With r2SCAN+U, we obtain for cubic Co4Cu3CaO12 in Im-3, No. 204 (remark: metallic, and in good metals electrons carry most of the heat) a bulk over shear modulus of 1.80, a longitudinal sound speed of 7.79 km/s, a transverse sound speed of 4.40 km/s, a mean sound speed of 4.90 km/s, a Debye temperature of 703 K and a minimum lattice thermal conductivity of 2.1 W/(m K).

With DFT-r2SCAN, we obtain for CeNiGa6 in P4/mmm (remark: the magnetic order is undecided) a largest atomic moment of 0.98 μB, a magnetisation of 0.00 T and a size of the spin polarisation at Fermi level of 0.00 %.

With DFT-r2SCAN, we obtain for AlNb2C MAX phase a volume of 15 Å³ per atom.

With r2SCAN+rVV10, we obtain for tetragonal Bi2Sc2Ca2P in I4/mmm, No. 139 a nearest neighbours (Sc–P) of 2.45 Å, a nearest neighbours (Ca–P) of 2.79 Å and a nearest neighbours (Ca–Bi) of 3.21 Å.

With r2SCAN + spin-orbit coupling, we obtain for half-Heusler NiDySb (remark: The undoped crystal's own electrons and holes change the coefficient by 10 μV/K or more up to 10¹⁹ per cm³ at 600 K and up to 10²⁰ at 900 K, and the second set's often at heavier doping and lower temperature too. Those values hang on the gap, and on giving electrons and holes the same relaxation time. In the DFT code and without spin-orbit coupling, HSE06 gives these bands a gap of 0.45 eV) a undoped conductivity over relaxation time (300 K) of 0.0020 ×10¹⁸ per Ω m s, a undoped conductivity over relaxation time (600 K) of 0.28 ×10¹⁸ per Ω m s and a undoped conductivity over relaxation time (900 K) of 1.8 ×10¹⁸ per Ω m s.

With DFT (LDA), we obtain for rhombohedral Bi2Pb2STe4 in R3m, No. 160 a volume of 32 Å³ per atom.

With r2SCAN+rVV10, we obtain for a neutral Si vacancy in trigonal InSiTe3 in P-31m, No. 162 (Si-rich growth conditions) a formation energy of 1.9 eV.

With r2SCAN with HSE06's shift, we obtain for amorphous Sb15Te75Se10 (remark: a learned potential made the glass) a refractive index at 1550 nm of 4.870.

Calculations on monoclinic Pu2CeTl3S6 in C2/m, No. 12 with r2SCAN+rVV10 yield an energy above hull of 0.0 meV/atom, a cohesive energy of 4.68 eV/atom, a density of 7.26 g/cm³ and a formation energy with spin-orbit coupling of -1.521 eV/atom.

Calculations on a monoclinic Bi2Rh(010) slab in P2_1/c, No. 14 (slab thickness = 6.8 Å) with DFT-r2SCAN yield a surface electron affinity of 4.1 eV.

With DFT-r2SCAN, we obtain for a tetragonal Mn5Nb4Li6H30(211) slab in I4, No. 79 a surface energy of 0.7 J/m².

Calculations on tetragonal AlPd6Sc in P4/mmm, No. 123 with DFT-r2SCAN yield an absorption of a small sphere in water (400 to 700 nm) of 11 μm²/μm³ and an absorption of a small sphere in water (700 to 1350 nm) of 5.0 μm²/μm³.

Calculations on wurtz-stannite HgCu2SiS4 with DFT-r2SCAN yield an isochoric specific heat at 298 K of 0.366 J/(g K).

With DFT-r2SCAN, we obtain for gamma-SnCsBr3 a net magnetic moment of 0.0 μB per atom.

Calculations on a sheet of Ga4Te2SeS with TM yield an electron affinity of 3.9 eV.

Calculations on an O atom occupying a P lattice site in CuPt-ordered In2AsP in R3m, No. 160 (growth conditions giving the lowest defect formation energy) with r2SCAN+rVV10 with HSE06 band edges yield a formation energy with Fermi level at valence band top (charge +1) of 1.15 eV, a formation energy with Fermi level at valence band top (charge 0) of 1.94 eV and a formation energy with Fermi level at valence band top (charge -1) of 2.98 eV.

Calculations on rhombohedral Zn2HgBa in R3m, No. 160 (at the lattice parameters of BaMgZn2) with vdW-DF-cx yield a density of states within about 0.2 eV of the Fermi level of 0.663 states/eV per atom and a mean Fermi velocity of 4.866 10⁵ m/s.

Calculations on tetragonal Al2ZnIr2MnTi2 in P-4m2, No. 115 with DFT-r2SCAN yield a quadrupole coupling size (Mn) of 7.87 MHz, a highest NQR line (Mn) of 2.36 MHz, a field gradient Vzz (Zn) of 0.47 ×10²¹ V/m², a field gradient's asymmetry (Zn) of 0.00, a quadrupole coupling size (Zn) of 1.40 MHz and a highest NQR line (Zn) of 0.419 MHz.

Calculations on cubic Al16Os7Ti6 in Fm-3m, No. 225 with DFT-r2SCAN yield a shear modulus of 80.3 GPa, a Young's modulus of 207 GPa, a Poisson ratio of 0.29, a density of 7.65 g/cm³, a hydrostatic bulk modulus of 165 GPa and a universal anisotropy index of 0.82.

Calculations on Nb2Te3Se in P-6m2 with r2SCAN+rVV10 yield a field gradient Vzz (Se) of -8.00 ×10²¹ V/m² and a field gradient's asymmetry (Se) of 0.00.

With DFT-r2SCAN, we obtain for tetragonal HfS in I4_1md, No. 109 (at the lattice parameters of TiS) a lowest optical phonon at the zone centre (negative if imaginary) of 150.0 cm⁻¹.

With r2SCAN + spin-orbit coupling, we obtain for electrons in Ca3Si9B36C in R3m a Seebeck coefficient at 300 K (doping 1e+18 per cm³) of -484 μV/K, a Seebeck coefficient at 300 K (doping 1e+19 per cm³) of -287 μV/K, a Seebeck coefficient at 300 K (doping 1e+20 per cm³) of -108 μV/K and a Seebeck coefficient at 300 K (doping 1e+21 per cm³) of -26 μV/K.

Calculations on tetragonal In4ScCa3 in P4/mmm, No. 123 with DFT-r2SCAN yield a plasma frequency of 4.60 eV, a rms Fermi velocity of 6.88 ×10⁵ m/s, a resistivity times mean free path of 17.4 ×10⁻¹⁶ Ω m², a lowest plasma frequency of 4.03 eV, a highest plasma frequency of 4.86 eV and a resistivity times mean free path along best axis of 16.2 ×10⁻¹⁶ Ω m².

Calculations on monoclinic Sb3AsSe6 in P2_1/m, No. 11 with r2SCAN+rVV10 shifted to the HSE06 gap yield a refractive index at long wavelengths of 4.13, an electronic permittivity of 17.0, a refractive index at 589 nm of 4.44, a birefringence at long wavelengths of 0.729, a birefringence at 589 nm of 0.893 and an onset of direct absorption at 1 per μm of 0.58 eV.

Calculations on a neutral Se vacancy (site 5 of 6) in Mo2VSe6 in Cm (27-atom cell, from the pure elements) with MACE-MPA-0 (machine-learned potential) (remark: doubtful: it includes the strain energy of another functional's geometry) yield a formation energy of 2.1 eV.

Calculations on rhombohedral SrRbCsTe2O8 in R3m, No. 160 with DFT-PBEsol (remark: doubtful) yield a hole mass (harmonic mean over directions) of 6.828 m_e.

With r2SCAN + spin-orbit coupling, we obtain for orthorhombic Pt6Ni2Fe in Fmmm, No. 69 a magnetic hardness parameter of 1.66, a bound on the energy product of 97 kJ/m³ and a spin magnetisation of 0.70 T.

With DFT-r2SCAN, we obtain for a cubic RhMgSb(100) slab in F-43m, No. 216 a surface energy of 1.2 J/m².

Calculations on monoclinic Sn2InBa2 in C2/m, No. 12 with DFT-r2SCAN yield a sunlight absorbed by an opaque piece of 51 %, a daylight through a 10 nm film of 21 %, a width of hyperbolic range of 0.00 eV and a mean interband ε2 from 800 to 2500 nm of 18.

With DFT-r2SCAN, we obtain for tetragonal PdRh2Sb in I4/mmm, No. 139 a mean Bader charge (Rh) of -0.24 e, a mean Bader charge (Pd) of -0.17 e and a mean Bader charge (Sb) of 0.65 e.

With DFT-r2SCAN, we obtain for cubic Ca3TlCs4F12 in Im-3m, No. 229 a volume of 19 Å³ per atom.

With DFT-r2SCAN, we obtain for tetragonal TcAcPO in P4/nmm, No. 129 a sizes of spin moments (with spin-orbit coupling, Tc) of 0.32 μB and a net spin moment (with spin-orbit coupling) of 0.42 μB per formula unit.